formula  symmetry  system  theory  remark  result
Sc₆MgZnO₂  Fm-3m, cubic  +0.8% equibiaxial strain in (110)  r2SCAN  -  density of states within about 0.2 eV of the Fermi level 0.490 states/eV per atom; energy relative to the unstrained cell 1.566 meV/atom; mean in-plane stress, positive in tension 1.768 GPa
Ni₂AgCu₃  P4/mmm, tetragonal  -  AM05  -  density of states within about 0.2 eV of the Fermi level 0.941 states/eV per atom
SrSb3  C2/m  -  N12  -  density of states within about 0.2 eV of the Fermi level 0.160 states/eV per atom
Cs2NaZnF6  Fm-3m  +1% biaxial strain in the (111) plane, other dimensions held  PBEsol  doubtful: the average over energy may be far from the value at the Fermi level itself, and can even change the other way  density of states within about 0.2 eV of the Fermi level 0.962 states/eV per atom
Pt₃B₂(10-10)  R-3c, rhombohedral  3.4 Å slab  HSE06  -  density of states within about 0.2 eV of the Fermi level 0.236 states/eV per atom
Zr₄AuIn₃  P4/mmm, tetragonal  -  WC  -  density of states within about 0.2 eV of the Fermi level 0.629 states/eV per atom
Eu2BiSb2  Immm  +2% uniaxial strain along [010]  BEEF-vdW  -  density of states within about 0.2 eV of the Fermi level 1.310 states/eV per atom; spin polarisation near the Fermi level 74.04 %; largest spin moment on one atom 6.567 μB
InGa₃NAs₃  Pm, monoclinic  -  HSE06  -  density of states within about 0.2 eV of the Fermi level 0.015 states/eV per atom; shear modulus (Hill average) 45.99 GPa; Young's modulus (Hill average) 115.8 GPa; Poisson's ratio (Hill average) 0.259; Vickers hardness (empirical estimate) 6.945 GPa; longitudinal speed of sound in a polycrystal 5.005 km/s
WCrPd₄  P4/mmm, tetragonal  cell parameters taken from WMoPd₄  SCAN  -  density of states within about 0.2 eV of the Fermi level 0.942 states/eV per atom
RuCoCuAl  P4mm  +1.5% shear strain between [001] and [110]  PBEsol  -  density of states within about 0.2 eV of the Fermi level 1.169 states/eV per atom; mean Fermi velocity 2.591 10⁵ m/s; spin polarisation near the Fermi level -38.55 %; largest spin moment on one atom 1.055 μB; energy relative to the unstrained cell 1.286 meV/atom; shear stress 2.276 GPa
Ti6CO2  P-31m  -  r2SCAN  -  density of states within about 0.2 eV of the Fermi level 0.747 states/eV per atom; shear modulus (Hill average) 81.00 GPa; Young's modulus (Hill average) 213.6 GPa; elastic constant C11 327.9 GPa; elastic constant C12 139.6 GPa; elastic constant C13 122.0 GPa
NbRhNi  Amm2  -  mBEEF  -  density of states within about 0.2 eV of the Fermi level 0.574 states/eV per atom
Tl₂CuSbS₄  I-42m, tetragonal  -  r²SCAN+SOC  -  density of states within about 0.2 eV of the Fermi level 0.149 states/eV per atom
6R-TaSe₂  -  -0.5% equibiaxial strain in (0001)  r²SCAN+D3(BJ)  -  density of states within about 0.2 eV of the Fermi level 0.594 states/eV per atom; energy relative to the unstrained cell 0.692 meV/atom; mean in-plane stress, positive in tension -1.028 GPa
Sr₂Au₂Bi  Cmmm, orthorhombic  -  r²SCAN+SOC  -  density of states within about 0.2 eV of the Fermi level 0.288 states/eV per atom
Pt₅Zn₃  R-3m, rhombohedral  cell parameters taken from Pt₅Au₃  r2SCAN  doubtful  density of states within about 0.2 eV of the Fermi level 0.443 states/eV per atom
CaPdSi  P4/nmm  -  LDA  -  density of states within about 0.2 eV of the Fermi level 0.581 states/eV per atom
La₃RhSe₂  I4/mmm, tetragonal  -  HSE06  -  density of states within about 0.2 eV of the Fermi level 0.544 states/eV per atom; shear modulus (Hill average) 31.84 GPa; Young's modulus (Hill average) 82.18 GPa; elastic constant C11 89.94 GPa; elastic constant C12 59.67 GPa; elastic constant C13 33.39 GPa
Sr₂MgZn  P4/mmm, tetragonal  sheared by +2.25% between the [100] and [001] axes  HSE06  -  density of states within about 0.2 eV of the Fermi level 0.683 states/eV per atom; mean Fermi velocity 4.284 10⁵ m/s; energy relative to the unstrained cell 1.160 meV/atom; shear stress 0.490 GPa
Pt2AgSn  Fm-3m  -  HSE06  -  density of states within about 0.2 eV of the Fermi level 0.313 states/eV per atom; mean Fermi velocity 11.80 10⁵ m/s
IrCu  -  film with its surfaces parallel to the (110) planes, thickness ≈ 8 Å, indexed as {110} in the underlying tetragonal cell, Ni substituted for the outermost Cu  HSE06  -  density of states within about 0.2 eV of the Fermi level 0.408 states/eV per atom; spin polarisation near the Fermi level -33.03 %; largest spin moment on one atom 1.126 μB
PSe₂  R-3m, rhombohedral  -  r²SCAN+D3(BJ)  -  density of states within about 0.2 eV of the Fermi level 0.437 states/eV per atom
Hf₂TaS₃Te₃  Cm, monoclinic  2D sheet, layer number N = 1  r²SCAN+D3(BJ)  -  density of states within about 0.2 eV of the Fermi level 0.420 states/eV per atom
Sc₅Pt₄Si  P4/mmm, tetragonal  -  MS-B86bl  doubtful  density of states within about 0.2 eV of the Fermi level 0.463 states/eV per atom